ZrS in I41md was studied in r2SCAN+SOC, where its cell volume (Z = 4) equals 143.1 Å³.
RhH3 in Immm was studied in r2SCAN+rVV10, where its cell volume (16 atoms) equals 106.4 Å³.
orthorhombic Rb₂Ag₂HfS₄ in C222, orthorhombic was studied in GGA-PBEsol, where its cell volume (Z = 2) equals 475.2 Å³.
Within r²SCAN, trigonal NiCu₂In₅Sn in P3m1, trigonal is found to have a cell volume of 184.0 Å³, a number of formula units Z of 1 and a volume per atom of 20.45 Å³.
Within r²SCAN, orthorhombic ZnGeO₃ in Amm2, orthorhombic is found to have a cell volume (Z = 2) of 141.9 Å³.
Within GGA-PBEsol, monoclinic In₂AlAs₃ in Pm, monoclinic is found to have a cell volume of 315.5 Å³ and a number of formula units Z of 2.
Within r2SCANh, monoclinic Ba₁₂Sr₄Ti₁₅SiO₄₈ in Cm, monoclinic is found to have a cell volume of 2011 Å³, a number of atoms in the cell of 160 and a volume per atom of 12.57 Å³.
monoclinic HfSiN₂O in Cc, monoclinic was studied in GGA-PBEsol, where its cell volume (20 atoms) equals 301.0 Å³.
orthorhombic V₅Pb in Cmmm, orthorhombic was studied in SOGGA, where its cell volume equals 173.2 Å³, its number of atoms in the cell equals 12 and its volume per atom equals 14.44 Å³.
delafossite InCuO₂ in R3̄m, rhombohedral was studied in SevenNet-0+D3(BJ) (machine-learned potential), where its cell volume (hexagonal axes) equals 166.8 Å³ and its number of formula units Z equals 3.
Within HSE, Li2TiTeO6 in R3 is found to have a cell volume (hexagonal axes) of 321.1 Å³ and a number of atoms in the cell of 30.
Within GGA-PBEsol, CaGaIn5 in P4/mmm is found to have a cell volume of 175.5 Å³ and a number of formula units Z of 1.
Within r²SCAN, trigonal SrGeTeO₆ in P312, trigonal is found to have a cell volume (Z = 1) of 121.5 Å³.
Within Tersoff (force field), rhombohedral GeSi₇ in R3, rhombohedral is found to have a cell volume (hexagonal axes) of 447.3 Å³, a number of atoms in the cell of 24 and a volume per atom of 18.64 Å³.
Within r²SCAN, tetragonal Ti₄TaTe₄ in I4/m, tetragonal is found to have a cell volume (Z = 2) of 421.7 Å³.
monoclinic Au₄Zr₂Se₃S₃ in Cm, monoclinic was studied in vdW-DF2, where its cell volume equals 665.9 Å³ and its number of formula units Z equals 2.